First-principles data

formula  space group  method  remark  result
AuP2 (gold phosphide)  P21/c  PET-MAD-S 1.6 (machine-learned potential)  -  volume of the unit cell (12 atoms) 229.2 Å³
CsTlIn2I4 (cesium thallium indium iodide)  P2/m  PET-OMat-S (machine-learned potential)  -  volume of the unit cell (8 atoms) 385.4 Å³; volume per atom 48.17 Å³
AgBiBr2Se  Cmcm  HSE06+D3  -  volume of the unit cell 523.2 Å³; number of atoms in the cell 20; volume per atom 26.16 Å³
U-Ru-Ga compound URuGa  P-62m  r2SCAN meta-GGA  doubtful  volume of the unit cell (9 atoms) 164.9 Å³
Pt-Hg compound Pt3Hg  Pm-3m  DFT (PBEsol)  -  volume of the unit cell (Z = 1) 64.36 Å³
B3 aluminum phosphide  -  PBEsol+D3  -  volume of the unit cell 163.7 Å³; number of atoms in the cell 8
InSn2Br5  I4/mcm  r²SCAN+rVV10  -  volume of the unit cell 974.4 Å³; number of formula units Z 4; volume per atom 30.45 Å³
Zr-Ag-Zn compound ZrAgZn  P-6m2  HISS  -  volume of the unit cell (Z = 1) 53.83 Å³; volume per atom 17.94 Å³
Ti-Ta-Pd compound Ti3TaPd  C2/m  r2SCAN meta-GGA  -  volume of the unit cell (Z = 4) 331.4 Å³
Pb3CdS2Te2  P4/mmm  DFT (PBE)  -  volume of the unit cell 240.1 Å³; number of atoms in the cell 8
Ba2PdCuP2 (barium palladium copper phosphide)  P-6m2  r²SCAN+rVV10  -  volume of the unit cell 141.4 Å³; number of atoms in the cell 6
ferroelectric LiNbO3  R3c  SevenNet-0 (machine-learned potential)  -  volume of the unit cell (hexagonal axes, Z = 6) 334.0 Å³
CaF2-type In2Pt  -  DFT (PBE)  -  volume of the unit cell (Z = 4) 271.7 Å³; volume per atom 22.64 Å³
tantalum tetrafluoride  I4/mmm  rVV10  doubtful: it relaxed to a cell whose proportions differ from the given one's by over 8%  volume of the unit cell 132.5 Å³; number of formula units Z 2; volume per atom 13.25 Å³
Cd2SrO3 (cadmium strontium oxide)  P-3m1  DFT-LDA  -  volume of the unit cell (6 atoms) 81.21 Å³
SrCrO2 (strontium chromium oxide)  P4/mmm  DFT (PBEsol)  -  volume of the unit cell 52.10 Å³; number of formula units Z 1
Pb12S10SeTe  C2/m  DFT (PBE)  -  volume of the unit cell 1343 Å³; number of atoms in the cell 48
lutetium oxide  P6/mmm  LAK  -  volume of the unit cell (5 atoms) 85.64 Å³
PrNiSi2  Amm2  DFT (PBEsol)  -  volume of the unit cell (8 atoms) 154.7 Å³
AsK2Li4Sb  Pmm2  r2SCAN meta-GGA  -  volume of the unit cell 203.6 Å³; number of formula units Z 1; volume per atom 25.46 Å³
Ti8CN3  C222  DFT (PBEsol)  -  volume of the unit cell (24 atoms) 300.1 Å³
Ag-Pt compound Ag3Pt5  Amm2  DFT (PBEsol)  -  volume of the unit cell (16 atoms) 249.0 Å³
ordered CuIn0.5Ga0.5S2  I-4  r²SCAN+rVV10  -  volume of the unit cell (16 atoms) 314.1 Å³; volume per atom 19.63 Å³
CaTaN2 (calcium tantalum nitride)  P63/mmc  DFT (PBEsol)  -  volume of the unit cell (8 atoms) 94.32 Å³
Mg4Co2Rh5P6 (magnesium cobalt rhodium phosphide)  I4/mmm  r2SCAN meta-GGA  -  volume of the unit cell (Z = 2) 464.1 Å³
Pd-Cu-In compound Pd2CuIn  P3m1  DFT-LDA  -  volume of the unit cell 59.98 Å³; number of formula units Z 1; volume per atom 14.99 Å³
Zr2VCu3  P4/mmm  r2SCAN meta-GGA  -  volume of the unit cell 93.48 Å³; number of formula units Z 1
ZnInAlSe4 (zinc indium aluminum selenide)  I-4  r²SCAN+rVV10  -  volume of the unit cell 352.2 Å³; number of atoms in the cell 14
anatase (titanium dioxide)  -  PET-MAD-S 1.6 (machine-learned potential)  -  volume of the unit cell (12 atoms) 136.1 Å³; volume per atom 11.34 Å³
TaCoSi (tantalum cobalt silicide)  Pnma  r²SCAN+rVV10  -  volume of the unit cell 155.4 Å³; number of formula units Z 4
CuZn2O3 (copper zinc oxide)  P3m1  DFT (PBE)  -  volume of the unit cell 146.4 Å³; number of formula units Z 2
AuFrKLiTe2  P3m1  BEEF-vdW  -  volume of the unit cell (6 atoms) 220.3 Å³